According to r2SCAN, NdAl3(BO3)4 [R32] has a longitudinal e_max of 0.96 C/m2, a maximum longitudinal piezoelectric coefficient d33* of 6.1 pC/N, a maximum shear piezoelectric coefficient d of 13.4 pC/N, a hydrostatic piezoelectric strain coefficient (magnitude) of 0.0 pC/N, a maximum longitudinal g coefficient of 60.8 mV m/N and a maximum k_t² of 2.6 %. According to r²SCAN+U and HSE06, CaAgFeF6 [P42nm] has a longitudinal e_max of 0.11 C/m2, a maximum longitudinal piezoelectric coefficient d33* of 1.9 pC/N, a maximum shear piezoelectric coefficient d of 2.5 pC/N, a hydrostatic piezoelectric strain coefficient (magnitude) of 0.3 pC/N, a maximum longitudinal g coefficient of 34.4 mV m/N and a maximum k_t² of 0.2 %. At the r2SCAN level, hexagonal Tb3CuSiS7 [P6_3] shows a longitudinal e_max of 1.35 C/m2, a maximum longitudinal piezoelectric coefficient d33* of 24.3 pC/N, a maximum shear piezoelectric coefficient d of 27.7 pC/N, a hydrostatic piezoelectric strain coefficient (magnitude) of 4.6 pC/N, a maximum longitudinal g coefficient of 129 mV m/N and a maximum k_t² of 10.9 %. According to r2SCAN, gamma-triphosphorus pentanitride has a longitudinal e_max of 0.75 C/m2, a maximum longitudinal piezoelectric coefficient d33* of 4.1 pC/N, a maximum shear piezoelectric coefficient d of 8.2 pC/N, a hydrostatic piezoelectric strain coefficient (magnitude) of 3.7 pC/N, a maximum longitudinal g coefficient of 47.9 mV m/N and a maximum k_t² of 3.1 %.